zinc-blende cadmium(II) telluride (F$\bar{4}$3m), under biaxial strain of +1.5% in the (111) plane; DFT (PBEsol); strain energy E$_s$ 3.246 meV atom⁻¹; mean in-plane normal stress in the tension-positive convention 1.083 GPa